First-principles data

cadmium cobalt neptunium oxide (Cd2CoNpO6) in P2_1/c by r2SCAN+U => unit cell volume 246.6 Å³, number of formula units Z 2, volume per atom 12.33 Å³
PdAu2Zn intermetallic in P4mm by PET-OMat-S (machine-learned potential) => cell volume (4 atoms) 65.12 Å³, volume per atom 16.28 Å³
Ir2VIn in P4/mmm by r2SCAN meta-GGA => unit cell volume (Z = 1) 61.04 Å³
Ba2Sr3Ag4 intermetallic in P2_1/c by r2SCAN meta-GGA => cell volume V (Z = 2) 639.9 Å³
HoCoO3 in Pnma by r2SCAN+U => unit-cell volume 202.2 Å³, number of formula units Z 4, volume per atom 10.11 Å³
CoCu2In4 intermetallic in R-3m by SevenNet-0 (machine-learned potential) => unit cell volume (hexagonal axes, Z = 3) 391.8 Å³
LiAgCdSiS4 in I-4 by r2SCAN+rVV10 => cell volume V (Z = 2) 342.9 Å³, volume per atom 21.43 Å³
defect chalcopyrite CdGa2Te4 by DFT-LDA => cell volume (14 atoms) 421.7 Å³
LaBi2 in Cmce by PET-MAD-S 1.6 (machine-learned potential) => volume of the unit cell 794.9 Å³, number of formula units Z 8, volume per atom 33.12 Å³
Cu2CdGeTe2Se2 in C2 by r2SCAN+rVV10 => cell volume 405.9 Å³, number of formula units Z 2, volume per atom 25.37 Å³
Be2Br3I in Cm by DFT-LDA => unit-cell volume 319.7 Å³, number of formula units Z 2
sodium nickel oxide (Na2Ni2O3) in P2_1/c by PBE+U => unit cell volume 180.7 Å³, number of atoms in the cell 14
Re3PtS4Te4 in R3m by r2SCAN meta-GGA => unit cell volume (hexagonal axes, Z = 3) 842.4 Å³
Mo2GaC MAX phase in P6_3/mmc by GGA-PBEsol => cell volume 104.1 Å³, number of atoms in the cell 8
VMo3S7Se in P3m1 by rVV10 => unit cell volume 224.5 Å³, number of formula units Z 1, volume per atom 18.70 Å³
In4Al2Sb3As3 in P3m1 by DFT-LDA => cell volume 343.1 Å³, number of atoms in the cell 12
platinum palladium silicide (PtPdSi2) in Pm by GGA-PBEsol => conventional cell volume (16 atoms) 235.7 Å³
PdGa2 intermetallic in Fm-3m by r2SCAN meta-GGA => unit cell volume 207.5 Å³, number of atoms in the cell 12
FrFePO4·6H2O in Imm2 by r2SCAN+U => conventional cell volume (50 atoms) 511.5 Å³
ordered Sn0.75Ge0.25 in Pmn2_1 by GGA-PBEsol => volume of the conventional unit cell (8 atoms) 252.8 Å³, volume per atom 31.60 Å³
Sr2CN2F2 in P-3m1 by r2SCAN meta-GGA => unit cell volume (7 atoms) 117.7 Å³
zirconium platinum silicide (Zr3Pt4Si4) in Immm by r2SCAN meta-GGA => cell volume 357.5 Å³, number of formula units Z 2
SnGe7 in Pmm2 by PET-OMat-S (machine-learned potential) => unit cell volume 203.6 Å³, number of formula units Z 1
vanadium oxide (V2O5) in R3 by r2SCAN+U => unit cell volume (hexagonal axes, Z = 6) 1039 Å³, volume per atom 24.73 Å³
Ca4AgZn intermetallic in P4/mmm by SG4 => unit cell volume 178.1 Å³, number of formula units Z 1
zirconium tantalum boride (Zr4TaB2) in Pmmn by r2SCAN meta-GGA => cell volume 1198 Å³, number of formula units Z 10
lead cadmium telluride (Pb3CdTe4) in I4/mmm by DFT-LDA => unit-cell volume (32 atoms) 982.8 Å³
Ca2LaAg3 intermetallic in Cmmm by r2SCAN meta-GGA => unit cell volume (12 atoms) 309.7 Å³
K8Sn3SiO12 in Pm by DFT-LDA => unit cell volume 377.8 Å³, number of formula units Z 1
rock-salt TaC in Fm-3m by GGA-PBE => unit cell volume (Z = 4) 89.85 Å³
calcium niobium iridium oxide (Ca2NbIrO6) in Fm-3m by HSE06 hybrid DFT => volume of the unit cell (Z = 4) 490.5 Å³
CaMgSbH in P4/nmm by TPSSh => conventional cell volume 168.2 Å³, number of formula units Z 2, volume per atom 21.02 Å³